Computed values

Within r²SCAN+rVV10, PbAl2Fe3 [P-6m2] is found to have a unit cell volume (Z = 1) of 97.68 Å³.